r²SCAN gives Ni6GeSi in P4/mmm a volume of the conventional unit cell of 85.68 Å³ and a number of formula units Z of 1. r²SCAN gives Ca2MoN3 in P-1 a volume of the conventional unit cell (Z = 2) of 180.6 Å³ and a volume per atom of 15.05 Å³. PET-OMAD-S (machine-learned potential) predicts that GaIn2P3 in #1 has a unit cell volume (12 atoms) of 282.7 Å³. SevenNet-l3i5 (machine-learned potential) gives barium tin oxide (BaSnO3) in #63 a volume of the unit cell of 915.9 Å³ and a number of atoms in the cell of 60. HSE predicts that K2SiH6 in Fm-3m has a volume of the unit cell (Z = 4) of 476.4 Å³. vdW-DF-cx predicts that Sn3CdO4 in #8 (remark: doubtful: it relaxed to a cell whose proportions differ from the given one's by over 8%) has a conventional cell volume (16 atoms) of 254.3 Å³. r²SCAN+rVV10 gives C4H13N3NiO6V2 in #2 a volume of the conventional unit cell (Z = 2) of 542.9 Å³. r²SCAN predicts that CaTiN2 in P4/nmm has a volume of the unit cell of 107.5 Å³ and a number of formula units Z of 2.